[r2SCAN+rVV10] Ba2GaTiTe5 in Cmc21, #36: n(Ba 5p) per atom summed over filled states = 6.0, barycentre of the filled part of the Ba 5p band referenced to the valence band edge Ev = -13.50 eV, n(Ga 4s) per atom summed over filled states = 1.2, barycentre of the filled part of the Ga 4s band referenced to the valence band edge Ev = -7.36 eV, n(Ga 4p) per atom summed over filled states = 1.9, n(Ti 3d) per atom summed over filled states = 2.7
[DFT-r2SCAN] KAgBiF5 in C2/c, #15: EFG tensor eigenvalue Vzz for Bi = 20.3 ×10²¹ V/m², Bi-site field-gradient asymmetry parameter = 0.54, modulus of the bismuth nuclear quadrupole coupling e²Qq/h = 207 MHz, maximum bismuth nuclear quadrupole resonance (NQR) frequency = 33.7 MHz
[DFT-HSE06] LiLuTe2 in P-3m1, neutral H interstitial, 36-atom cell: calculated widest band gap in the vicinity of the Fermi level = 1.851 eV, calculated electronic gap between occupied and empty levels = 0.000 eV
[r2SCAN shifted to the HSE06 gap] Rb2HgPdF6 in Fm-3m, #225: 589 nm absorption coefficient due to k-conserving transitions = 0.00 per μm, ideal solar cell efficiency for a 0.5 μm thick absorber with direct absorption only = 4.6 %